DFT results

monoclinic ordered AgAlTe1.5S0.5 [C2, monoclinic]; a learned potential, quasi-harmonic to first order, on a structure that the potential relaxed and DFT didn't; average linear thermal expansion coefficient at 300 K (machine-learning potential) 6.5 10⁻⁶/K; average linear CTE (300–1000 K, MLIP) 7.1 10⁻⁶/K; thermodynamic Grüneisen parameter at 300 K computed with a machine-learned interatomic potential 0.74; thermal pressure coefficient at 300 K from a machine-learning potential 1.04 MPa/K
ScCo2GeC [Cmcm]; r2SCAN; bulk modulus 181 GPa